Simulation summary

r²SCAN gives Y2FeC (space group C2/m) a unit cell volume (16 atoms) of 327.8 Å³. DFT-LDA predicts that orthorhombic In3AlSbAs3 (space group Pmm2) has a unit cell volume of 221.5 Å³ and a number of atoms in the cell of 8. r²SCAN gives tetragonal CrFeCoAl (space group P4/nmm) a unit cell volume (8 atoms) of 96.00 Å³. HSE predicts that CdSnPAs (space group R3m) has a volume of the unit cell (hexagonal axes) of 326.4 Å³ and a number of atoms in the cell of 12.